DFT results

With r²SCAN, we obtain for K2Cr2PuS6 (C2/m) an other spins edge below the valence band top of 0.67 eV and an other spins edge above the conduction band bottom of 1.23 eV.
Calculations on Cr3O9Sr4 (P1) with HSE yield a theoretical least direct gap of 2.37 eV.
With a dielectric-dependent hybrid with spin–orbit coupling, we obtain for the potassium tantalate/strontium titanate interface (substrate: KTaO3(001)) a hole barrier from the first layer into the second of -0.402 eV, a theoretical first layer's gap of 3.77 eV and a theoretical second layer's gap of 3.37 eV.
With r²SCAN, we obtain for CaINiO6 (P312) an electron effective mass of 4.10 electron masses.